DFT results

1. HfNb2MoO6 (space group R3), at the lattice parameters of HfV2MoO6: DFT-r2SCAN average nearest-neighbour interatomic distance 2.032 Å, average Nb-site bond length (6 nearest neighbors) 2.095 Å
2. C8H12MnN2O4S (space group Pmc21): r2SCAN+rVV10 splitting between the top valence band and the next same-spin band 0.04 eV
3. InGaTe3 (space group Cc): r2SCAN and r2SCAN+rVV10 (remark: signs depend on the cell's orientation) electro-optic coefficient r33 -14.6 pm/V, electro-optic coefficient r21 -7.08 pm/V, electro-optic coefficient r62 -6.42 pm/V, electro-optic coefficient r23 6.35 pm/V, electro-optic coefficient r42 4.38 pm/V, electro-optic coefficient r51 3.09 pm/V
4. ilmenite-type TiSnO3 (space group R-3): r2SCAN+rVV10 shifted to the HSE06 gap calculated E_onset − E_g 0.48 eV, photon energy at which the direct absorption coefficient reaches 10 μm⁻¹ 3.25 eV, absorption coefficient at 589 nm from direct transitions 0.00 per μm, ideal solar conversion efficiency of a 0.5 micron thick PV cell without phonon-assisted absorption 10.9 %